Calculated properties

When Ni5Mn4 (I4/mmm) is calculated with r²SCAN+rVV10 (remark: not the ground state), the total spin moment is 17.91 μB per formula unit.
We ran GGA-PBE on monoclinic bismuth iron molybdate (remark: in its own antiferromagnetic order) and found that its total magnetic moment is 0.00 μB/formula unit.
When B1 sodium hydride is calculated with r²SCAN, the total spin moment per formula unit is 0.00 μB.
When V2Se3 (P-31c) is calculated with vdW-DF (remark: another spin order may be lower), the net magnetic moment is 3.99 μB/formula unit.
We ran DFT-LDA on CoFeTi2 (P4/mmm) and found that its net magnetisation is 0.00 μB per formula unit.
When PtPdNi2 (I4/mmm) is calculated with GGA-PBE, the total magnetic moment is 2.19 μB per formula unit.
When thallium fluoride (P4/nmm) is calculated with vdW-DF-cx, the total spin moment is 0.00 μB/formula unit.
We ran r²SCAN on Rb6Ir3CoO12 (R-3) and found that its magnetic moment is 0.00 μB per formula unit.